First-principles data

When Nb$_{6}$MoPt in I4/mmm is calculated with r²SCAN, the states at the Fermi level per eV per atom of its element (Nb 4d) is 0.69, the states at the Fermi level per eV per atom of its element (Mo 4d) is 0.67 and the states at the Fermi level per eV per atom of its element (Pt 5d) is 0.68. We ran r²SCAN+rVV10 on C19H16N2 in P-1 and found that its formation energy is 0.0 eV per atom. We ran r²SCAN+D4 on GaAlTe$_{3}$ in Cmc2$_{1}$ (remark: doubtful: it includes the strain energy of another functional's geometry) and found that its formation energy is -0.4 eV per atom. We ran r²SCAN on Sc$_{2}$Au$_{6}$In in C2/m and found that its electrons per atom (filled shells, In 5p) is 2.6 and its band centre from the Fermi level (filled shells, In 5p) is -3.77 eV. We ran r²SCAN+rVV10 and r²SCAN on Ca$_{3}$BiP in Pnma and found that its mean longitudinal polar phonon is 22 meV. We ran r²SCAN on CaMg$_{4}$Pd$_{2}$ in P4$_{2}$/mnm and found that its electrons per atom (filled shells, Pd 4d) is 9.7 and its band centre from the Fermi level (filled shells, Pd 4d) is -3.10 eV. We ran r²SCAN+U+rVV10 shifted to the HSE06 gap on InVBr$_{3}$ in Pnma and found that its refractive index at 589 nm (along a) is 2.37, its refractive index at 589 nm (along b) is 2.43 and its refractive index at 589 nm (along c) is 2.31. We ran r²SCAN on Ba$_{6}$Rh$_{5}$O$_{15}$ in R32 and found that its energy above hull is 0.0 meV/atom, its cohesive energy is 5.14 eV/atom and its density is 6.70 g/cm³. We ran r²SCAN+rVV10 on a-Si$_{40.6}$B$_{2.1}$O$_{2.9}$N$_{54.4}$ (remark: a learned potential made the glass; this method failed its lab check; its conductivities tend to be low) and found that its Allen-Feldman thermal conductivity at 300 K is 1.45 W/(m K) and its thermal diffusivity at 300 K is 0.707 mm²/s. When ordered Mg$_{0.25}$Zn$_{0.75}$Al$_{3}$ in P4/mmm is calculated with r²SCAN, the states at the Fermi level is 0.38 per eV per atom. We ran r²SCAN on PuNi$_{5}$ in P6/mmm and found that its formation energy is -0.2 eV per atom. We ran r²SCAN + SOC on electrons in Zr3N4 in Fd-3m (remark: The undoped crystal's own electrons and holes change the coefficient by 10 μV/K or more up to 10¹⁸ per cm³ at 900 K, and the second set's often at heavier doping and lower temperature too. Those values hang on the gap, and on giving electrons and holes the same relaxation time. r2SCAN usually makes a gap too narrow. HSE06 gives these bands a gap of 1.59 eV) and found that its Seebeck coefficient at 900 K (doping 1e+18 per cm³) is -480 μV/K, its Seebeck coefficient at 900 K (doping 1e+19 per cm³) is -376 μV/K, its Seebeck coefficient at 900 K (doping 1e+20 per cm³) is -191 μV/K and its Seebeck coefficient at 900 K (doping 1e+21 per cm³) is -65 μV/K. We ran r²SCAN with HSE06's shift on amorphous (TiO2)0.37(ZrO2)0.37(HfO2)0.26 (remark: a learned potential made the glass) and found that its calculated Tauc gap is 4.277 eV and its refractive index at 633 nm is 2.252. We ran r²SCAN+rVV10 with HSE06 band edges on zinc-blende ZnTe(110) covered by anti-bixbyite Mg$_{3}$P$_{2}$(110) and found that its valence offset (film less substrate) is -0.85 eV and its conduction offset (film less substrate) is -0.65 eV. We ran r²SCAN+D4 on La$_{2}$Al$_{2}$TeSe$_{5}$ in Amm2 and found that its shear modulus is 36 GPa and its Young's modulus is 92 GPa. We ran r²SCAN+rVV10 with HSE06 band edges on a TiN(001)/Sr-terminated orthorhombic perovskite-type SrZrO$_{3}$(010) stack and found that its electron barrier is 0.574 eV. We ran r²SCAN on scheelite SrWO$_{4}$ in I4$_{1}$/a and found that its lattice constant a is 5.433 Å and its lattice constant c is 11.935 Å. As measured, SrWO4 (I41/a) has a = 5.41, c = 11.92 Å (H0_4 type). When orthorhombic Al3GaInP5 in Imm2, No. 44 (+1% biaxial strain in the (001) plane, other dimensions held) is calculated with PBEsol, the lowest optical phonon at the zone centre (negative if imaginary) is 64.92 cm⁻¹, the mean electronic relative permittivity is 9.339 and the long-wavelength refractive index (mean over directions) is 3.056. We ran PBEsol on Sr$_{2}$Lu$_{2}$Cu$_{2}$SeS$_{5}$ in Cm and found that its volume is 21 Å³ per atom. We ran r²SCAN on TaWB$_{3}$ in Cmcm and found that its plasma frequency is 5.66 eV, its rms Fermi velocity is 6.64 ×10⁵ m/s, its resistivity times mean free path is 10.8 ×10⁻¹⁶ Ω m², its lowest plasma frequency is 3.81 eV, its highest plasma frequency is 6.54 eV and its resistivity times mean free path along best axis is 8.30 ×10⁻¹⁶ Ω m². When electrons in BaCa4Te5 in C2/m is calculated with HSE06 + SOC, the Seebeck coefficient at 300 K (doping 1e+18 per cm³) is -478 μV/K, the Seebeck coefficient at 300 K (doping 1e+19 per cm³) is -284 μV/K, the Seebeck coefficient at 300 K (doping 1e+20 per cm³) is -115 μV/K and the Seebeck coefficient at 300 K (doping 1e+21 per cm³) is -27 μV/K. When TaIrB in Pnma is calculated with r²SCAN, the bulk modulus is 323 GPa. When NaGeH3 in P21/m is calculated with r²SCAN+D3(BJ)-ATM, the volume is 13 Å³ per atom. When Pd$_{4}$CuSb in Cmmm is calculated with r²SCAN, the unscreened plasma energy of free electrons is 5.94 eV, the least unscreened plasma energy over polarisations is 5.80 eV, the plasmonic quality −ε1/ε2 at 633 nm is 0.55, the sunlight absorbed by an opaque piece is 35 %, the daylight through a 10 nm film is 33 % and the width of hyperbolic range is 0.00 eV.